Computed values

Y4GeTe4 (P-3m1) / r2SCAN+rVV10 / cell volume V (Z = 1) 281.2 Å³ / volume per atom 31.24 Å³
HfTaNb$_2$N$_4$ (P4mm) / PBEsol / cell volume V (Z = 1) 85.78 Å³
Hf6N (P-31m) / r2SCAN+rVV10 / cell volume V (7 atoms) 136.2 Å³ / volume per atom 19.45 Å³
SiGe (Ama2) / GFN1-xTB (tight binding) / cell volume V 369.7 Å³ / number of formula units Z 8